Simulation summary

HSE06 + spin-orbit coupling gives Mg2BaLi2Ge2 in R-3m a Seebeck coefficient along a at zero doping and T = 300 K of -14 uV/K, a Seebeck coefficient along a at zero doping and T = 600 K of -1 uV/K, a Seebeck coefficient along a at zero doping and T = 900 K of 4 uV/K, an intrinsic Seebeck coefficient along the c axis at 300 K of -134 uV/K, an intrinsic Seebeck coefficient along the c axis at 600 K of -144 uV/K and an intrinsic Seebeck coefficient along the c axis at 900 K of -146 uV/K.
HSE06 + spin-orbit coupling predicts that BiAs3S6 in P2_1/m has a Seebeck coefficient α (undoped, direction of maximum σ, T = 600 K) of -578 uV/K, a Seebeck coefficient α (undoped, direction of maximum σ, T = 900 K) of -412 uV/K, an intrinsic Seebeck coefficient along the second most conductive axis at 600 K of -374 uV/K, an intrinsic Seebeck coefficient along the second most conductive axis at 900 K of -212 uV/K, a thermopower S at 600 K (undoped, direction of third-highest electrical conductivity) of 524 uV/K and a thermopower S at 900 K (undoped, direction of third-highest electrical conductivity) of 370 uV/K.
r2SCAN + spin-orbit coupling predicts that Sr2Sb2O2Se3 in C2/m (remark: The undoped crystal's own electrons and holes change the coefficient by 10 μV/K or more up to 10¹⁸ per cm³ at 900 K, and the second set's often at heavier doping and lower temperature too. Those values hang on the gap, and on giving electrons and holes the same relaxation time. r2SCAN usually makes a gap too narrow. HSE06 gives these bands a gap of 1.12 eV) has a S (undoped, 600 K) of -18 uV/K and a S (undoped, 900 K) of 22 uV/K.
r2SCAN + spin-orbit coupling predicts that 3R-InAgO2 (remark: The undoped crystal's own electrons and holes change the coefficient by 10 μV/K or more up to 10¹⁸ per cm³ at 600 K and up to 10¹⁹ at 900 K, and the second set's often at heavier doping and lower temperature too. Those values, of which some even have their sign reversed, hang on the gap, and on giving electrons and holes the same relaxation time. r2SCAN usually makes a gap too narrow. HSE06 gives these bands a gap of 1.61 eV) has a S (undoped, 600 K) of -306 uV/K and a S (undoped, 900 K) of -197 uV/K.
r2SCAN + spin-orbit coupling gives hexagonal diamond Si in P6_3/mmc (remark: The undoped crystal's own electrons and holes change the coefficient by 10 μV/K or more up to 10¹⁸ per cm³ at 600 K and up to 10¹⁹ at 900 K, and the second set's often at heavier doping and lower temperature too. Those values, of which some even have their sign reversed, hang on the gap, and on giving electrons and holes the same relaxation time. r2SCAN usually makes a gap too narrow. HSE06 gives these bands a gap of 0.95 eV) a Seebeck coefficient along a at zero doping and T = 300 K of -405 uV/K, a Seebeck coefficient along a at zero doping and T = 600 K of -255 uV/K, a Seebeck coefficient along a at zero doping and T = 900 K of -208 uV/K, an intrinsic Seebeck coefficient along the c axis at 300 K of 368 uV/K, an intrinsic Seebeck coefficient along the c axis at 600 K of 214 uV/K and an intrinsic Seebeck coefficient along the c axis at 900 K of 143 uV/K.
r2SCAN + spin-orbit coupling predicts that ZrTe5 in Cm (remark: The undoped crystal's own electrons and holes change the coefficient by 10 μV/K or more up to 10¹⁸ per cm³ at 300 K, up to 10¹⁹ at 600 K and up to 10²⁰ at 900 K, and the second set's often at heavier doping and lower temperature too. Those values hang on the gap, and on giving electrons and holes the same relaxation time. r2SCAN usually makes a gap too narrow. HSE06 gives these bands a gap of 0.29 eV) has a Seebeck coefficient α (undoped, direction of maximum σ, T = 300 K) of 61 uV/K, a Seebeck coefficient α (undoped, direction of maximum σ, T = 600 K) of 38 uV/K, a Seebeck coefficient α (undoped, direction of maximum σ, T = 900 K) of 18 uV/K, an intrinsic Seebeck coefficient along the second most conductive axis at 300 K of 46 uV/K, an intrinsic Seebeck coefficient along the second most conductive axis at 600 K of 2 uV/K and an intrinsic Seebeck coefficient along the second most conductive axis at 900 K of 2 uV/K.
HSE06 + spin-orbit coupling gives Ba4P2O in Cmce a S (undoped, 900 K) of -526 uV/K.
HSE06 + spin-orbit coupling predicts that SnGaCuSe4 in I-4 has a S (undoped, 900 K) of -403 uV/K.
r2SCAN + spin-orbit coupling predicts that stannite CdCu2GeSe4 in I-42m (remark: The undoped crystal's own electrons and holes change the coefficient by 10 μV/K or more up to 10¹⁹ per cm³ at 300 K, up to 10¹⁹ at 600 K and up to 10²⁰ at 900 K, and the second set's often at heavier doping and lower temperature too. Those values, of which some even have their sign reversed, hang on the gap, and on giving electrons and holes the same relaxation time. r2SCAN usually makes a gap too narrow. HSE06 gives these bands a gap of 0.82 eV) has a S (undoped, 300 K) of -154 uV/K, a S (undoped, 600 K) of -93 uV/K and a S (undoped, 900 K) of -75 uV/K.
r2SCAN + spin-orbit coupling predicts that beta-ZrSi in Cmcm (remark: The undoped crystal's own electrons and holes change the coefficient by 10 μV/K or more up to 10²¹ per cm³ at 300 K, up to 10²¹ at 600 K and up to 10²¹ at 900 K, and the second set's often at heavier doping and lower temperature too. Those values, of which some even have their sign reversed, hang on the overlap, and on giving electrons and holes the same relaxation time. HSE06 gives these bands no gap) has a Seebeck coefficient along a at zero doping and T = 300 K of -7 uV/K, a Seebeck coefficient along a at zero doping and T = 600 K of -15 uV/K, a Seebeck coefficient along a at zero doping and T = 900 K of -23 uV/K, an undoped thermopower at 300 K with ∇T along b of -19 uV/K, an undoped thermopower at 600 K with ∇T along b of -36 uV/K and an undoped thermopower at 900 K with ∇T along b of -48 uV/K.
r2SCAN + spin-orbit coupling gives Sn2MgLa in I-42m (remark: The undoped crystal's own electrons and holes change the coefficient by 10 μV/K or more up to 10²¹ per cm³ at 300 K, up to 10²¹ at 600 K and up to 10²¹ at 900 K, and the second set's often at heavier doping and lower temperature too. Those values hang on the overlap, and on giving electrons and holes the same relaxation time. r2SCAN can close a real gap. HSE06 gives these bands no gap) a S (undoped, 300 K) of 4 uV/K, a S (undoped, 600 K) of 9 uV/K and a S (undoped, 900 K) of 17 uV/K.
r2SCAN + spin-orbit coupling predicts that ZnCu2SiTe3S in Cm (remark: The undoped crystal's own electrons and holes change the coefficient by 10 μV/K or more up to 10¹⁸ per cm³ at 600 K and up to 10¹⁹ at 900 K, and the second set's often at heavier doping and lower temperature too. Those values, of which some even have their sign reversed, hang on the gap, and on giving electrons and holes the same relaxation time. r2SCAN usually makes a gap too narrow. HSE06 gives these bands a gap of 1.02 eV) has a Seebeck coefficient α (undoped, direction of maximum σ, T = 300 K) of 91 uV/K, a Seebeck coefficient α (undoped, direction of maximum σ, T = 600 K) of -22 uV/K, a Seebeck coefficient α (undoped, direction of maximum σ, T = 900 K) of -54 uV/K, an intrinsic Seebeck coefficient along the second most conductive axis at 300 K of -308 uV/K, an intrinsic Seebeck coefficient along the second most conductive axis at 600 K of -164 uV/K and an intrinsic Seebeck coefficient along the second most conductive axis at 900 K of -122 uV/K.
HSE06 + spin-orbit coupling gives CdP2 in I4_122 a Seebeck coefficient along a at zero doping and T = 900 K of 173 uV/K and an intrinsic Seebeck coefficient along the c axis at 900 K of -422 uV/K.
r2SCAN + spin-orbit coupling predicts that BiCa2Ba2PO in I4mm (remark: The undoped crystal's own electrons and holes change the coefficient by 10 μV/K or more up to 10¹⁸ per cm³ at 300 K, up to 10¹⁹ at 600 K and up to 10¹⁹ at 900 K, and the second set's often at heavier doping and lower temperature too. Those values hang on the gap, and on giving electrons and holes the same relaxation time. r2SCAN usually makes a gap too narrow. HSE06 gives these bands a gap of 0.37 eV) has a S (undoped, 600 K) of -9 uV/K and a S (undoped, 900 K) of -7 uV/K.
HSE06 + spin-orbit coupling predicts that Sn5Rh6B2 in P-62m has a S (undoped, 300 K) of 5 uV/K, a S (undoped, 600 K) of 6 uV/K and a S (undoped, 900 K) of 4 uV/K.
r2SCAN + spin-orbit coupling predicts that AgAsTeO6 in P-31c (remark: The undoped crystal's own electrons and holes change the coefficient by 10 μV/K or more up to 10¹⁸ per cm³ at 600 K and up to 10¹⁹ at 900 K, and the second set's often at heavier doping and lower temperature too. Those values, of which some even have their sign reversed, hang on the gap, and on giving electrons and holes the same relaxation time. r2SCAN usually makes a gap too narrow. HSE06 gives these bands a gap of 2.06 eV) has a S (undoped, 600 K) of -443 uV/K and a S (undoped, 900 K) of -316 uV/K.
r2SCAN + spin-orbit coupling gives PdCa2F6 in Cmce (remark: The undoped crystal's own electrons and holes change the coefficient by 10 μV/K or more up to 10¹⁸ per cm³ at 900 K, and the second set's often at heavier doping and lower temperature too. Those values hang on the gap, and on giving electrons and holes the same relaxation time. r2SCAN usually makes a gap too narrow. HSE06 gives these bands a gap of 3.76 eV; The holes are so heavy that they may hop rather than move in bands, which the calculation assumes) a S (undoped, 900 K) of -734 uV/K.
HSE06 + spin-orbit coupling gives In3GeO6 in Cmc2_1 an intrinsic Seebeck coefficient along the c axis at 300 K of -2 uV/K, an intrinsic Seebeck coefficient along the c axis at 600 K of -4 uV/K and an intrinsic Seebeck coefficient along the c axis at 900 K of -6 uV/K.
r2SCAN + spin-orbit coupling predicts that AgF in P6_3/mmc (remark: The undoped crystal's own electrons and holes change the coefficient by 10 μV/K or more up to 10¹⁹ per cm³ at 300 K, up to 10²⁰ at 600 K and up to 10²¹ at 900 K, and the second set's often at heavier doping and lower temperature too. Those values, of which some even have their sign reversed, hang on the gap, and on giving electrons and holes the same relaxation time. r2SCAN usually makes a gap too narrow. HSE06 gives these bands a gap of 1.43 eV) has a S (undoped, 300 K) of -158 uV/K, a S (undoped, 600 K) of -100 uV/K and a S (undoped, 900 K) of -87 uV/K.
r2SCAN + spin-orbit coupling predicts that SnAg2TeS2 in Cmc2_1 (remark: The undoped crystal's own electrons and holes change the coefficient by 10 μV/K or more up to 10¹⁸ per cm³ at 600 K and up to 10¹⁹ at 900 K, and the second set's often at heavier doping and lower temperature too. Those values, of which some even have their sign reversed, hang on the gap, and on giving electrons and holes the same relaxation time. r2SCAN usually makes a gap too narrow. HSE06 gives these bands a gap of 1.06 eV) has an intrinsic Seebeck coefficient along the c axis at 300 K of -629 uV/K, an intrinsic Seebeck coefficient along the c axis at 600 K of -298 uV/K and an intrinsic Seebeck coefficient along the c axis at 900 K of -187 uV/K.
HSE06 + spin-orbit coupling predicts that Sb4SiTe7 in P-3m1 has a S (undoped, 600 K) of 80 uV/K.
HSE06 + spin-orbit coupling predicts that Li2AuIn in F-43m has a S (undoped, 300 K) of 0 uV/K, a S (undoped, 600 K) of 0 uV/K and a S (undoped, 900 K) of -1 uV/K.
HSE06 + spin-orbit coupling gives Ge3Te2Se in Pmmn a Seebeck coefficient along a at zero doping and T = 300 K of 411 uV/K, a Seebeck coefficient along a at zero doping and T = 600 K of 276 uV/K and a Seebeck coefficient along a at zero doping and T = 900 K of 187 uV/K.
r2SCAN + spin-orbit coupling gives LaSrI4 in C2/c (remark: The undoped crystal's own electrons and holes change the coefficient by 10 μV/K or more up to 10²⁰ per cm³ at 300 K, up to 10²⁰ at 600 K and up to 10²⁰ at 900 K, and the second set's often at heavier doping and lower temperature too. Those values hang on the overlap, and on giving electrons and holes the same relaxation time. r2SCAN can close a real gap) a S (undoped, 600 K) of 13 uV/K and a S (undoped, 900 K) of 17 uV/K.
HSE06 + spin-orbit coupling gives WBa2S5 in I4mm a S (undoped, 600 K) of 45 uV/K and a S (undoped, 900 K) of 8 uV/K.
r2SCAN + spin-orbit coupling predicts that HfIr3B4 in P63/m (remark: The undoped crystal's own electrons and holes change the coefficient by 10 μV/K or more up to 10²¹ per cm³ at 300 K, up to 10²¹ at 600 K and up to 10²¹ at 900 K, and the second set's often at heavier doping and lower temperature too. Those values, of which some even have their sign reversed, hang on the overlap, and on giving electrons and holes the same relaxation time. r2SCAN can close a real gap. HSE06 gives these bands no gap) has a S (undoped, 300 K) of 0 uV/K, a S (undoped, 600 K) of 2 uV/K and a S (undoped, 900 K) of 0 uV/K.
HSE06 + spin-orbit coupling predicts that ε-TaN in P-62m has a S (undoped, 300 K) of -1 uV/K, a S (undoped, 600 K) of -1 uV/K and a S (undoped, 900 K) of -2 uV/K.
r2SCAN + spin-orbit coupling gives Pd3Sr2P3 in Immm (remark: The undoped crystal's own electrons and holes change the coefficient by 10 μV/K or more up to 10²¹ per cm³ at 300 K, up to 10²¹ at 600 K and up to 10²¹ at 900 K, and the second set's often at heavier doping and lower temperature too. Those values, of which some even have their sign reversed, hang on the overlap, and on giving electrons and holes the same relaxation time. r2SCAN can close a real gap) an undoped thermopower at 900 K with ∇T along b of -10 uV/K.
HSE06 + spin-orbit coupling gives Sn5SeS4 in C2/m a S (undoped, 300 K) of -44 uV/K, a S (undoped, 600 K) of -26 uV/K and a S (undoped, 900 K) of -14 uV/K.
r2SCAN + spin-orbit coupling gives Pd2Ni2Ti2ZrAs4 in Pm (remark: The undoped crystal's own electrons and holes change the coefficient by 10 μV/K or more up to 10²⁰ per cm³ at 300 K, up to 10²¹ at 600 K and up to 10²¹ at 900 K, and the second set's often at heavier doping and lower temperature too. Those values, of which some even have their sign reversed, hang on the overlap, and on giving electrons and holes the same relaxation time. r2SCAN can close a real gap) a S (undoped, 300 K) of -14 uV/K, a S (undoped, 600 K) of -8 uV/K and a S (undoped, 900 K) of -1 uV/K.
r2SCAN + spin-orbit coupling gives Sn2CaSrTe4 in P2/m a Seebeck coefficient α (undoped, direction of maximum σ, T = 600 K) of -151 uV/K, a Seebeck coefficient α (undoped, direction of maximum σ, T = 900 K) of -116 uV/K, an intrinsic Seebeck coefficient along the second most conductive axis at 600 K of -140 uV/K, an intrinsic Seebeck coefficient along the second most conductive axis at 900 K of -103 uV/K, a thermopower S at 600 K (undoped, direction of third-highest electrical conductivity) of 666 uV/K and a thermopower S at 900 K (undoped, direction of third-highest electrical conductivity) of 339 uV/K.
r2SCAN + spin-orbit coupling predicts that AlSiSe in R-3m has a Seebeck coefficient along a at zero doping and T = 900 K of -341 uV/K and an intrinsic Seebeck coefficient along the c axis at 900 K of 357 uV/K.